First-principles data

With r2SCAN+rVV10, we obtain for P42/mnm SnO2(101) on Pbam Ca2SnO4(010), fit 3 a work of separation of 1.48 J/m², a shortest distance across of 2.05 Å and an interface dipole of 2.36 eV.

Calculations on orthorhombic AuSn4(010) deposited on hexagonal NbN(10-10) with r2SCAN+rVV10 yield a work of separation of 1.05 J/m², a shortest distance across of 2.26 Å and a contact potential of -1.22 eV.

Calculations on orthorhombic Pd3Te2(110) deposited on W(111) (Im-3m), fit 3 with r2SCAN+rVV10 yield a work of separation of 3.59 J/m², a shortest distance across of 2.60 Å and a contact potential of 0.697 eV.

With r2SCAN+rVV10, we obtain for tetragonal InGaP2(112) [zincblende (110)] deposited on orthorhombic Ca2SnO4(010) a work of separation of 1.64 J/m², a shortest distance across of 1.89 Å and an interface dipole of -0.08 eV.